Ca2Rh4InGa3 (P-4m2); r2SCAN; unit cell volume 188.4 Å³; number of formula units Z 1; volume per atom 18.84 Å³
Sn2Sb2Te3S2 (Cm); LDA; conventional cell volume (18 atoms) 522.2 Å³
D03 Mg3Pr; MACE-MPA-0 (machine-learned potential); unit cell volume (Z = 4) 406.6 Å³
thallium gallium telluride (I4/mcm); PET-MAD-S 1.6 (machine-learned potential); cell volume V (Z = 4) 507.3 Å³
Hf2TiCN2 (P-3m1); PBEsol; unit-cell volume 66.09 Å³; number of formula units Z 1
CuAlSnSe4 (I-4); rVV10; unit cell volume (Z = 2) 359.5 Å³
palladium phosphide sulfide (Pbcn); r²SCAN+rVV10; unit cell volume (Z = 8) 434.6 Å³
H5O2F (P2_12_12); r²SCAN+rVV10; cell volume (Z = 2) 115.7 Å³